* BaPdIn2Sn (I4mm, tetragonal): r2SCAN meta-GGA interband ε2 (0.5 eV) 27, interband ε2 (0.75 eV) 17, interband ε2 (1 eV) 18, interband ε2 (1.25 eV) 19, interband ε2 (1.5 eV) 20, interband ε2 (2 eV) 21
* BiHfSnO6 (P4_2nm, tetragonal): r2SCAN meta-GGA interband ε2 (3 eV) 1.3, interband ε2 (5 eV) 2.6
* Ti3RhC2 (P63/mmc): r2SCAN meta-GGA interband ε2 (0.5 eV) 56, interband ε2 (0.75 eV) 48, interband ε2 (1 eV) 29, interband ε2 (1.25 eV) 22, interband ε2 (1.5 eV) 25, interband ε2 (2 eV) 23
* Mg2ZnAl2 (C2/c, monoclinic): r2SCAN meta-GGA interband ε2 (3 eV) 9.6, interband ε2 (5 eV) 1.8
* Zr4AuGe (P4/mcc): r2SCAN meta-GGA interband ε2 (0.5 eV) 76, interband ε2 (0.75 eV) 56, interband ε2 (1 eV) 40, interband ε2 (1.25 eV) 26, interband ε2 (1.5 eV) 22, interband ε2 (2 eV) 21
* Sc5BSe4 (I4/m, tetragonal): r2SCAN meta-GGA interband ε2 (0.5 eV) 13, interband ε2 (0.75 eV) 3.0, interband ε2 (1 eV) 2.7, interband ε2 (1.25 eV) 2.2, interband ε2 (1.5 eV) 4.8, interband ε2 (2 eV) 7.4
* PtBi2Te (R-3m, rhombohedral): r2SCAN+rVV10 interband ε2 (0.5 eV) 70, interband ε2 (0.75 eV) 31, interband ε2 (1 eV) 39, interband ε2 (1.25 eV) 40, interband ε2 (1.5 eV) 45, interband ε2 (2 eV) 19
* MgPt2RhO6 (Cmmm, orthorhombic): r2SCAN meta-GGA interband ε2 (0.5 eV) 2.1, interband ε2 (0.75 eV) 1.7, interband ε2 (1 eV) 2.1, interband ε2 (1.25 eV) 2.0, interband ε2 (1.5 eV) 2.8, interband ε2 (2 eV) 4.6